{"compound": "CuNO3 (cuprous nitrate)", "space_group": "R-3c", "method": "vdW-DF2", "formation energy from the elements [eV/atom]": -0.34}
{"compound": "RuIrTaSe6", "space_group": "C2/m", "method": "r²SCAN+rVV10", "formation energy from the elements [eV/atom]": -0.63}
{"compound": "Ti4YN5", "space_group": "C2/m", "method": "r2SCAN", "formation energy from the elements [eV/atom]": -1.85}
{"compound": "CrTlGe2Cl8", "space_group": "P-3", "method": "r²SCAN+U+rVV10", "formation energy from the elements [eV/atom]": -1.09}
{"compound": "Ga4Al3Sb3As4", "space_group": "Imm2", "method": "PBEsol", "formation energy from the elements [eV/atom]": -0.23}
{"compound": "In2IrSr", "space_group": "Cmcm", "method": "r2SCAN", "formation energy from the elements [eV/atom]": -0.53}
{"compound": "Ga6Nb5", "space_group": "Cmmm", "method": "PET-MAD-S 1.6 (machine-learned potential)", "formation energy from the elements [eV/atom]": -0.31}
{"compound": "Ni4Ru2PtIrSi4", "space_group": "I4mm", "method": "PET-OMat-S (machine-learned potential)", "formation energy from the elements [eV/atom]": -0.49}